Calculated properties

ZrGeTeSe3 [Cmc21]
functional: r²SCAN with spin–orbit coupling
remark: The undoped crystal's own electrons and holes change the coefficient by 10 μV/K or more up to 10¹⁸ per cm³ at 600 K and up to 10¹⁹ at 900 K, and the second set's often at heavier doping and lower temperature too. Those values hang on the gap, and on giving electrons and holes the same relaxation time. r2SCAN usually makes a gap too narrow. HSE06 gives these bands a gap of 0.86 eV
undoped carriers of each sign (300 K): 3.7e+14 per cm³
undoped carriers of each sign (600 K): 2.5e+17 per cm³
undoped carriers of each sign (900 K): 3.1e+18 per cm³

low clinoenstatite magnesium metasilicate, substitutional N impurity at the O site, Wyckoff position 4e at (0.39, 0.22, 0.51)
functional: r²SCAN with HSE06 band edges
emission width at 300 K (electron capture at charge 0): 0.85 eV

C₂₂H₂₄N₂O₆S [P1, #1]
functional: r²SCAN+rVV10
elastic constant (C45): -1.1 GPa
elastic constant (C46): -1.8 GPa
elastic constant (C56): -0.4 GPa

Ga₄CuPd₃ [R3, #146]
functional: r²SCAN
bulk modulus: 142 GPa